[DD-RSH-CAM] trigonal Zn2SrBaO2Se2 [P3m1, No. 156], barium-site vacancy (V_Ba) (remark: further charges may be stable): (+4/-2) defect level above the top of the valence band = 1.73 eV, (+4/-2) defect level below the bottom of the conduction band = 2.28 eV
[r2SCAN meta-GGA] Ga3Sn2 [R-3m]: Sn-site V_zz = -3.10 ×10²¹ V/m², electric field gradient asymmetry η at the tin nucleus = 0.00
[r2SCAN+rVV10] orthorhombic La4GeP2 [Cmcm, No. 63]: mean atomic volume = 29.9 A^3/atom
[r2SCAN meta-GGA] Ti8CuSn2 [C2/m]: highest spin moment in any atom-centred sphere = 0.84 μB
[HSE06 hybrid DFT] monoclinic NaN2HO6 [C2/c, No. 15]: calculated E_g = 5.47 eV
[r2SCAN+rVV10 with HSE06 band edges] monoclinic Sb2S3 [C2/m, No. 12], sulfur self-interstitial (S_i), in the growth limit that most favours this defect: formation energy (charge +2, Fermi level at VBM) = -0.44 eV, formation energy (charge +1, Fermi level at VBM) = 0.11 eV, formation energy (charge 0, Fermi level at VBM) = 0.38 eV, formation energy (charge -2, Fermi level at VBM) = 2.44 eV
[r2SCAN meta-GGA] tetragonal Zn2Ir2Co2TiHf [P-4m2, No. 115]: DOS at the Fermi level = 0.30 per eV per atom
[r2SCAN+U] tetragonal Co2NdBaO5 [P4/mmm, No. 123]: crystallographic density D_x = 6.74 g/cm^3